* shandite-type Co3In2S2: r2SCAN meta-GGA volume of the unit cell (hexagonal axes, Z = 3) 333.5 Å³, volume per atom 15.88 Å³
* Cd1 P1 Sb1 [C2]: GGA-PBEsol volume of the unit cell 309.5 Å³, number of atoms in the cell 12, volume per atom 25.79 Å³
* Ca4Zr3O10 [I4/mmm]: N12 volume of the unit cell (34 atoms) 467.7 Å³
* CuBS2 [Pca21]: r2SCAN meta-GGA volume of the unit cell (Z = 8) 450.6 Å³
* Ru2AuAl3 [Cmmm]: GGA-PBEsol volume of the unit cell (Z = 2) 165.5 Å³
* In5 N4 P1 [R3m]: DFT-LDA volume of the unit cell (hexagonal axes, 30 atoms) 510.0 Å³
* WSSe [P3m1]: GFN1-xTB (tight binding) volume of the unit cell (Z = 4) 213.8 Å³
* C1 Cr2 N1 [P-3m1]: MACE-MPA-0 (machine-learned potential) volume of the unit cell 75.53 Å³, number of formula units Z 2
* As2 Hg1 Mg1 O7 [C2]: MACE-MPA-0 (machine-learned potential) (remark: doubtful: it relaxed to a cell whose proportions differ from the given one's by over 8%) volume of the unit cell (44 atoms) 613.9 Å³
* CsAgCdTe2 [I-4m2]: r2SCAN+rVV10 volume of the unit cell 331.3 Å³, number of formula units Z 2, volume per atom 33.13 Å³
* Al1 F4 Na1 [Cmcm]: r2SCAN meta-GGA volume of the unit cell (Z = 4) 283.4 Å³
* Ge1 Hf1 Si1 [C2/c]: WC volume of the unit cell (12 atoms) 200.0 Å³, volume per atom 16.67 Å³